Simulation summary

- Cd₅(SH)₂S₃BrCl (010) surface (space group Cmc2₁): r2SCAN+rVV10 E_vac − E_CBM (semilocal DFT) 4.15 eV, surface semilocal ionization energy 6.38 eV
- CaNb2O6 (space group Pm-3), (111) surface: r2SCAN meta-GGA (remark: about 2.3 eV less on a face of like energy; the crystal distorts in a learned potential) E_vac − E_CBM (semilocal DFT) 5.33 eV, surface semilocal ionization energy 7.65 eV
- silver bismuth sulfide (AgBiS₂) (space group R3̄m), (101̄4) slab: r2SCAN+rVV10 E_vac − E_CBM (semilocal DFT) 3.78 eV, surface semilocal ionization energy 4.48 eV
- Hg3SiO2F6 (space group P-3m1), (01-12) surface: r2SCAN+rVV10 (remark: about 0.5 eV less on a face of like energy; a learned potential puts a cut that couldn't be used 0.11 J/m² lower) E_vac − E_CBM (semilocal DFT) 6.37 eV, surface semilocal ionization energy 8.82 eV
- CdC₄N₂H₁₄Br₄ (001) surface (space group P2₁/c): r2SCAN+rVV10 E_vac − E_CBM (semilocal DFT) 3.43 eV, surface semilocal ionization energy 6.78 eV
- thallium indium disulfide-III (0001) surface: r2SCAN+rVV10 E_vac − E_CBM (semilocal DFT) 3.65 eV, surface semilocal ionization energy 4.10 eV
- ZrNCl (space group R-3m), (0001) surface: r2SCAN+rVV10 E_vac − E_CBM (semilocal DFT) 4.77 eV, surface semilocal ionization energy 6.81 eV
- RbCr₃O₈ (001) surface (space group C2/m): r2SCAN+rVV10 E_vac − E_CBM (semilocal DFT) 3.10 eV, surface semilocal ionization energy 4.62 eV
- PbIBr₂ (100) surface (space group C2/m): r2SCAN+rVV10 (remark: about 0.4 eV less on a face of like energy) E_vac − E_CBM (semilocal DFT) 4.62 eV, surface semilocal ionization energy 6.43 eV